Computed values

formula  space group  theory  result
BeS  P42/mnm  SevenNet-0 (machine-learned potential)  unit-cell volume (Z = 4) 118.4 Å³
barium metagermanate  C2/c  r2SCAN meta-GGA  conventional cell volume (Z = 8) 661.2 Å³; volume per atom 16.53 Å³
Co4Ni3Cu  P2/m  DFT (PBEsol)  unit cell volume (Z = 1) 83.88 Å³; volume per atom 10.48 Å³
Mo3PtS4Te4  R3m  DFT (PBEsol)  unit cell volume (hexagonal axes) 782.4 Å³; number of formula units Z 3; volume per atom 21.73 Å³
ScCdInO4  R3m  r2SCAN meta-GGA  volume of the conventional unit cell (hexagonal axes) 290.9 Å³; number of formula units Z 3; volume per atom 13.85 Å³
CdPb<sub>2</sub>TeO<sub>6</sub>  Fm-3m  DFT (PBEsol)  unit cell volume (40 atoms) 560.2 Å³
Pb4SSe2Te  C2/m  r2SCAN meta-GGA  cell volume V (16 atoms) 480.1 Å³
NbYS<sub>4</sub>  P2/c  PET-MAD-S 1.6 (machine-learned potential)  volume of the conventional unit cell 262.1 Å³; number of formula units Z 2; volume per atom 21.84 Å³
VNbK<sub>2</sub>S<sub>4</sub>  P-6m2  DFT-LDA  unit cell volume 144.9 Å³; number of formula units Z 1
SnSi<sub>3</sub>O<sub>8</sub>  P-4  MACE-MPA-0 (machine-learned potential)  volume of the conventional unit cell 203.7 Å³; number of atoms in the cell 12
ZrNbCo  Fmmm  r2SCAN meta-GGA  unit cell volume 398.6 Å³; number of formula units Z 8
Pt<sub>2</sub>La<sub>3</sub>Ge<sub>4</sub>  C2/m  DFT (PBEsol)  unit cell volume (Z = 2) 405.0 Å³
Pt<sub>2</sub>TaB  P4/nmm  r2SCAN meta-GGA  unit cell volume (8 atoms) 110.1 Å³
C<sub>16</sub>H<sub>16</sub>N<sub>2</sub>O<sub>4</sub>Zn  P2/c  r2SCAN+rVV10  unit cell volume 795.6 Å³; number of formula units Z 2
HfWN2  P-6m2  r2SCAN meta-GGA  unit cell volume 43.58 Å³; number of atoms in the cell 4
Al<sub>2</sub>Cs<sub>3</sub>P<sub>3</sub>  P2<sub>1</sub>/m  r2SCAN+rVV10  unit cell volume 467.8 Å³; number of atoms in the cell 16; volume per atom 29.24 Å³
In<sub>6</sub>P<sub>3</sub>SbAs<sub>2</sub>  C2/m  GAM  unit cell volume 594.2 Å³; number of atoms in the cell 24; volume per atom 24.76 Å³
Bi<sub>2</sub>Ga  I4/mmm  DFT (PBEsol)  unit cell volume (Z = 2) 158.8 Å³; volume per atom 26.47 Å³
cubic CsSnCl3  Pm-3m  LAK  unit-cell volume (5 atoms) 177.3 Å³; volume per atom 35.46 Å³
GaAlP<sub>2</sub>O<sub>8</sub>  C2  r2SCAN meta-GGA  cell volume (24 atoms) 340.6 Å³
HfSiSe  P4/nmm  r2SCAN meta-GGA  unit cell volume 115.7 Å³; number of formula units Z 2
Nb<sub>5</sub>P  Cmmm  DFT (PBEsol)  unit cell volume 196.9 Å³; number of atoms in the cell 12; volume per atom 16.41 Å³
potassium metagallate  P6<sub>3</sub>/mmc  SevenNet-l3i5 (machine-learned potential)  cell volume 101.3 Å³; number of formula units Z 2
Pd2Si  P-62m  AM05  conventional cell volume 124.2 Å³; number of formula units Z 3; volume per atom 13.80 Å³